Calculated properties

When Ga<sub>4</sub>CdRh<sub>5</sub> (P4/mmm, no. 123) is calculated with r2SCAN meta-GGA, the cell volume (Z = 1) is 140.8 Å³.
When Nb3Sb3O13 (Cm) is calculated with r2SCAN meta-GGA, the cell volume V (Z = 2) is 590.5 Å³.
We ran optB88-vdW on Ag<sub>2</sub>Cu<sub>2</sub>Ca (I4/mmm, no. 139) and found that its unit cell volume is 192.3 Å³ and its number of atoms in the cell is 10.
We ran DFT-LDA on BiSb5Te5Se (P3m1) and found that its cell volume is 366.3 Å³, its number of formula units Z is 1 and its volume per atom is 30.53 Å³.